Task: estimate the r2SCAN+rVV10 result for CdTl₃Li₃Br₈ (R-3m, rhombohedral).
Answer: energy above the convex hull 44 meV atom⁻¹, cohesive energy Ec 2.92 eV per atom, theoretical density 5.40 g/cm3 and ΔHf (incl. SOC) -1.214 eV per atom

Q: What does r2SCAN meta-GGA give for NH₄Y(SO₄)₂·H₂O (P2₁/c, monoclinic)?
A: The energy above the convex hull is 0.0 meV atom⁻¹, the cohesive energy Ec is 4.43 eV per atom and the theoretical density is 2.76 g/cm3.

Q: What does r2SCAN+rVV10 give for Mg₂Cs₃GeBr₉ (P-3m1, trigonal)?
A: The energy above the convex hull is 32 meV atom⁻¹, the cohesive energy Ec is 3.21 eV per atom and the theoretical density is 4.35 g/cm3.

Task: estimate the r2SCAN+U result for Sc₂NiNa₃O₆ (C2/m, monoclinic).
Answer: energy above the convex hull 45 meV atom⁻¹ and theoretical density 3.93 g/cm3

Task: estimate the r2SCAN+rVV10 result for CdICl (P2₁/m, monoclinic).
Answer: energy above the convex hull 16 meV atom⁻¹, cohesive energy Ec 2.42 eV per atom, theoretical density 4.83 g/cm3 and ΔHf (incl. SOC) -1.045 eV per atom

Q: What does r2SCAN+U give for CoFeCm₂O₆ (P2₁/c, monoclinic)?
A: The energy above the convex hull is 5 meV atom⁻¹, the theoretical density is 10.34 g/cm3, the total moment μ_tot is 9 μB per formula unit and the ΔHf (incl. SOC) is -2.562 eV per atom.

Q: What does r2SCAN meta-GGA give for GaLuO₃ (P6₃/mmc, hexagonal)?
A: The energy above the convex hull is 36 meV atom⁻¹, the cohesive energy Ec is 6.11 eV per atom and the theoretical density is 8.16 g/cm3.
Experimentally, GaLuO3 (phase not stated) has a density of 8.8 g/cm³.

Task: estimate the r2SCAN meta-GGA result for AuK₅F₈ (I-4, tetragonal).
Answer: energy above the convex hull 51 meV atom⁻¹, cohesive energy Ec 3.52 eV per atom, theoretical density 3.69 g/cm3 and ΔHf (incl. SOC) -2.473 eV per atom

Q: What does r2SCAN+rVV10 give for Ga₂AuAgSe₄ (I-4, tetragonal)?
A: The energy above the convex hull is 54 meV atom⁻¹, the cohesive energy Ec is 3.41 eV per atom, the theoretical density is 6.50 g/cm3 and the ΔHf (incl. SOC) is -0.424 eV per atom.

Task: estimate the r2SCAN+U+rVV10 result for CsTlCo2Cl6 (C2/c).
Answer: energy above the convex hull 76 meV atom⁻¹, theoretical density 3.82 g/cm3 and ΔHf (incl. SOC) -1.273 eV per atom

Q: What does r2SCAN+U give for NbRhNiO₆ (P4₂nm, tetragonal)?
A: The energy above the convex hull is 89 meV atom⁻¹ and the theoretical density is 6.00 g/cm3.

Task: estimate the r2SCAN meta-GGA result for Ho₂CuS₂O₁₄Te₂ (P-1, triclinic) (remark: 4f levels left out).
Answer: energy above the convex hull 0.0 meV atom⁻¹, theoretical density 5.62 g/cm3, net magnetic moment excluding 4f moments 0.00 μB per formula unit and ΔHf (incl. SOC) -1.991 eV per atom

Task: estimate the r2SCAN+U result for CsCeC₂O₆ (C2/c, monoclinic).
Answer: energy above the convex hull 0.0 meV atom⁻¹ and theoretical density 4.19 g/cm3

Q: What does r2SCAN+rVV10 give for TlNaFr₂I₆ (Fm-3m, cubic)?
A: The energy above the convex hull is 43 meV atom⁻¹, the theoretical density is 5.39 g/cm3 and the ΔHf (incl. SOC) is -1.105 eV per atom.

Task: estimate the r2SCAN meta-GGA result for W₂PuNaO₈ (I-4, tetragonal).
Answer: energy above the convex hull 0.0 meV atom⁻¹, cohesive energy Ec 6.24 eV per atom, theoretical density 7.93 g/cm3 and ΔHf (incl. SOC) -2.628 eV per atom

Q: What does r2SCAN meta-GGA give for Ag₅SiO₄ (Pnnm, orthorhombic)?
A: The energy above the convex hull is 8 meV atom⁻¹, the cohesive energy Ec is 4.04 eV per atom and the theoretical density is 7.40 g/cm3.

Task: estimate the r2SCAN+rVV10 result for C12H24Br8Fe2N24Zn (P-3).
Answer: energy above the convex hull 289 meV atom⁻¹, cohesive energy Ec 4.12 eV per atom and theoretical density 2.32 g/cm3

Q: What does r2SCAN meta-GGA give for Dy₂TbNa₃O₆ (C2/m, monoclinic) (remark: 4f levels left out)?
A: The energy above the convex hull is 12 meV atom⁻¹ and the theoretical density is 6.49 g/cm3.

Task: estimate the r2SCAN+rVV10 result for Cs5H3I2 (C2/m).
Answer: energy above the convex hull 35 meV atom⁻¹, cohesive energy Ec 2.25 eV per atom, theoretical density 3.69 g/cm3 and ΔHf (incl. SOC) -0.861 eV per atom

Q: What does r2SCAN meta-GGA give for BaCa₆O₁₇P₄ (R-3m, rhombohedral)?
A: The energy above the convex hull is 0.0 meV atom⁻¹, the cohesive energy Ec is 5.90 eV per atom and the theoretical density is 3.53 g/cm3.

Task: estimate the r2SCAN+rVV10 result for TcKBr₆Cl (P1, triclinic).
Answer: energy above the convex hull 103 meV atom⁻¹, cohesive energy Ec 2.74 eV per atom and theoretical density 3.73 g/cm3

Q: What does r2SCAN meta-GGA give for CaAsO2Cl (P21/m)?
A: The energy above the convex hull is 33 meV atom⁻¹, the cohesive energy Ec is 4.56 eV per atom and the theoretical density is 3.38 g/cm3.

Task: estimate the r2SCAN meta-GGA result for scheelite thorium orthogermanate.
Answer: energy above the convex hull 0.0 meV atom⁻¹, cohesive energy Ec 6.54 eV per atom, theoretical density 7.99 g/cm3 and ΔHf (incl. SOC) -3.015 eV per atom
Experimentally, it has a density of 7.98 g/cm³ (scheelite (α), directly measured density).

Q: What does r2SCAN+rVV10 give for BeSb₂ (C2/c, monoclinic)?
A: The energy above the convex hull is 7 meV atom⁻¹, the cohesive energy Ec is 3.15 eV per atom, the theoretical density is 5.41 g/cm3 and the ΔHf (incl. SOC) is 0.008 eV per atom.

Q: What does r2SCAN+rVV10 give for La₂I₅ (P2₁/m, monoclinic)?
A: The energy above the convex hull is 0.0 meV atom⁻¹, the cohesive energy Ec is 3.97 eV per atom, the theoretical density is 5.41 g/cm3 and the ΔHf (incl. SOC) is -1.711 eV per atom.

Task: estimate the r2SCAN meta-GGA result for K2AgGa3F12 (R-3m).
Answer: energy above the convex hull 18 meV atom⁻¹, cohesive energy Ec 4.10 eV per atom and theoretical density 3.98 g/cm3

Q: What does r2SCAN+rVV10 give for FrAg3S2 (P-3m1)?
A: The energy above the convex hull is 19 meV atom⁻¹, the theoretical density is 5.64 g/cm3 and the ΔHf (incl. SOC) is -0.471 eV per atom.

Q: What does r2SCAN meta-GGA give for KAsTeO₆ (P312, trigonal)?
A: The energy above the convex hull is 0.0 meV atom⁻¹, the cohesive energy Ec is 3.97 eV per atom, the theoretical density is 4.25 g/cm3 and the ΔHf (incl. SOC) is -1.401 eV per atom.

Q: What does r2SCAN+rVV10 give for Rb3KBr4 (Cmmm)?
A: The energy above the convex hull is 6 meV atom⁻¹, the cohesive energy Ec is 3.15 eV per atom and the theoretical density is 3.29 g/cm3.

Q: What does r2SCAN+rVV10 give for NbK₇P₄ (Pmn2₁, orthorhombic)?
A: The energy above the convex hull is 0.0 meV atom⁻¹, the cohesive energy Ec is 2.88 eV per atom and the theoretical density is 2.28 g/cm3.

Q: What does r2SCAN+rVV10 give for AmCs₂Cl₄ (I4/mmm, tetragonal)?
A: The energy above the convex hull is 39 meV atom⁻¹, the cohesive energy Ec is 3.76 eV per atom, the theoretical density is 4.07 g/cm3 and the ΔHf (incl. SOC) is -2.378 eV per atom.

Q: What does r2SCAN meta-GGA give for Pb₂Cd₂KCs₃ (Pm, monoclinic)?
A: The energy above the convex hull is 8 meV atom⁻¹, the cohesive energy Ec is 1.61 eV per atom, the theoretical density is 4.88 g/cm3 and the ΔHf (incl. SOC) is -0.290 eV per atom.